Simulation summary

Within r2SCAN meta-GGA, the (100) surface plane of double perovskite Ba2NiOsO6 (a half layer of Ba2O2 termination above NiOsO4) is found to have a site-projected magnetic moment of the outermost Ni atoms of 1.62 μ_B and a site-projected magnetic moment of the outermost Os atoms of 0.76 μ_B.
Within r2SCAN meta-GGA, the (112) surface plane of U4Al7Si5 in I4/mmm, tetragonal (U4Al7Si5 termination above U4Al7Si5) is found to have a site-projected magnetic moment of the outermost U atoms of 2.34 μ_B.
The (11-26) surface of NiTi3S6 in R-3 (ending in 3 S over NiTi3) was studied in r2SCAN meta-GGA, where its site-projected magnetic moment of the outermost Ni atoms equals 0.01 μ_B and its site-projected magnetic moment of the outermost Ti atoms equals 0.04 μ_B.
Within r2SCAN meta-GGA, the (111) surface plane of CuZrF6 in P-1, triclinic (F termination above 2 F) is found to have a site-projected magnetic moment of the outermost Cu atoms of 0.80 μ_B.
Within r²SCAN+U, the (101) surface plane of Mg4NiO5 in C2/m, monoclinic (Mg4NiO5 termination above Mg4NiO5) is found to have a site-projected magnetic moment of the outermost Ni atoms of 1.68 μ_B.
The (131) surface plane of ScWO4 in Cmmm, orthorhombic (O termination above O and ScW) was studied in r²SCAN+U, where its site-projected magnetic moment of the outermost W atoms equals 0.36 μ_B.
Within r2SCAN meta-GGA, the (110) surface of ZnScCrS4 in Imma (ending in half a plane of Zn over S) is found to have a site-projected magnetic moment of the outermost Cr atoms of 2.67 μ_B.
The (100) surface plane of MnCo2Ga3 in P4/mmm, tetragonal (a half layer of MnCo2 termination above 3 Ga) was studied in r2SCAN meta-GGA, where its site-projected magnetic moment of the outermost Mn atoms equals 3.87 μ_B and its site-projected magnetic moment of the outermost Co atoms equals 1.69 μ_B.
The (10-10) surface plane of Cr2Te3 in P-31c, trigonal (a half layer of Cr2Te4 termination above Cr3Te4) was studied in r2SCAN meta-GGA, where its site-projected magnetic moment of the outermost Cr atoms equals 3.30 μ_B.
Within r²SCAN+rVV10, the (010) surface of NiC6N2H4Br2 in Pmc21 (ending in H (out of HBr) over C (out of 3 C), H, H, 2 C (out of 3 C), Br (out of HBr) and CN) is found to have a site-projected magnetic moment of the outermost Ni atoms of 1.52 μ_B.
Within r²SCAN+U, the (11-1) surface plane of Y2CoF8 in C2/m, monoclinic (F termination above YF, F and F) is found to have a site-projected magnetic moment of the outermost Co atoms of 2.60 μ_B.
The (100) surface of NiV2S4 in C2/m (ending in half a plane of Ni over S) was studied in r2SCAN meta-GGA, where its site-projected magnetic moment of the outermost Ni atoms equals 0.82 μ_B and its site-projected magnetic moment of the outermost V atoms equals 1.48 μ_B.
The (001) surface plane of Ce2NiGa10 in I4/mmm, tetragonal (a half layer of Ga termination above Ga and Ce) was studied in r2SCAN meta-GGA, where its site-projected magnetic moment of the outermost Ce atoms equals 0.90 μ_B.
Within r²SCAN+U+rVV10, the (101) surface of Cs3CoCl5 in I4/mcm (ending in half a plane of Cl over Cl and Cs) is found to have a site-projected magnetic moment of the outermost Co atoms of 2.58 μ_B.
The (110) surface plane of NiO in Fm-3m, cubic (NiO termination above NiO) was studied in r²SCAN+U, where its site-projected magnetic moment of the outermost Ni atoms equals 1.59 μ_B.
Within r²SCAN+rVV10, the (11-1) surface plane of C12H12Cl4Cu2N6 in C2/c, monoclinic (H (out of 3 H) termination above 2 H (out of 3 H) and 2 H) is found to have a site-projected magnetic moment of the outermost Cu atoms of 0.59 μ_B.